First-principles data

When the cesium lead fluoride CsPbF₃ in No. 161 is calculated with DFT-r2SCAN, the electronic permittivity is 2.79, the lowest optical vibration at Γ is 58 cm⁻¹, the highest vibration at Γ, with the longitudinal shift is 411 cm⁻¹, the lowest polar vibration is 62 cm⁻¹ and the static birefringence is 0.36.
When Li₈GeO₆ in No. 185 is calculated with DFT-r2SCAN, the electronic permittivity is 2.76, the lowest optical vibration at Γ is 120 cm⁻¹, the highest vibration at Γ, with the longitudinal shift is 820 cm⁻¹ and the mean frequency of the polar vibrations is 363 cm⁻¹.
When K₂PdSeS in No. 12 is calculated with DFT-r2SCAN, the electronic permittivity is 5.62.
We ran DFT-r2SCAN on the rubidium titanium fluoride RbTiF₅ in No. 51 and found that its electronic permittivity is 2.32, its lowest optical vibration at Γ is 25 cm⁻¹, its highest vibration at Γ, with the longitudinal shift is 756 cm⁻¹, its lowest polar vibration is 75 cm⁻¹ and its static birefringence is 4.20.
We ran DFT-r2SCAN on Li₂SrNF in No. 63 and found that its electronic permittivity is 4.27.
When the thallium neodymium sulfide TlNdS₂ in No. 227 is calculated with DFT-r2SCAN, the electronic permittivity is 6.72, the lowest optical vibration at Γ is 36 cm⁻¹, the highest vibration at Γ, with the longitudinal shift is 271 cm⁻¹, the width of negative permittivity between 30 and 330 cm⁻¹ is 114 cm⁻¹ and the lowest polar vibration is 36 cm⁻¹.
When the cesium gold selenide CsAuSe in No. 63 is calculated with DFT-r2SCAN, the electronic permittivity is 4.28, the lowest optical vibration at Γ is 13 cm⁻¹, the highest vibration at Γ, with the longitudinal shift is 235 cm⁻¹ and the mean frequency of the polar vibrations is 47 cm⁻¹.
When the rubidium strontium hafnium oxide Rb₂SrHfO₄ in No. 82 is calculated with DFT-r2SCAN, the electronic permittivity is 2.78, the lowest optical vibration at Γ is 49 cm⁻¹ and the highest vibration at Γ, with the longitudinal shift is 727 cm⁻¹.
When Zr(SCN)₂S in No. 2 is calculated with DFT-r2SCAN, the electronic permittivity is 4.65, the lowest optical vibration at Γ is 34 cm⁻¹, the highest vibration at Γ, with the longitudinal shift is 2149 cm⁻¹, the total width of the hyperbolic ranges is 448 cm⁻¹ and the lowest polar vibration is 34 cm⁻¹.
We ran DFT-r2SCAN on the actinium copper tin selenide AcCuSnSe₃ in No. 63 and found that its electronic permittivity is 10.28.
We ran DFT-r2SCAN on the rubidium telluride Rb₂Te₃ in No. 62 and found that its electronic permittivity is 7.64.
When Lu₂(BO₃)F₃ in No. 155 is calculated with DFT-r2SCAN, the electronic permittivity is 2.71, the lowest optical vibration at Γ is 96 cm⁻¹ and the highest vibration at Γ, with the longitudinal shift is 1321 cm⁻¹.